DFT results

Task: estimate the DFT (r2SCAN) result for half-Heusler HfIrSb (300 K).
Answer: cubic forces at classical thermal displacements percent of harmonic 12, four phonon percent of heat carrying phonons scattering 7 and tunnelling percent of conductivity 0.00

Q: What does DFT (r2SCAN) give for the (0001) surface plane of intermetallic Li9Al4Sn5 (space group P-3m1, no. 164) (outermost layer a half-occupied layer of Li, subsurface Li and Sn)?
A: The work function is 2.60 eV.

Task: estimate the hybrid DFT (HSE06) result for sodium silver chromium bromide (Na2AgCrBr6) (space group R3, no. 146).
Answer: theoretical least direct gap 2.50 eV

Q: What does r2SCAN+rVV10 give for the (100) surface of SrSbSe2F (space group P4/nmm) (ending in SrSbSe2F over SrSbSe2F)?
A: The surface energy is 0.55 J/m².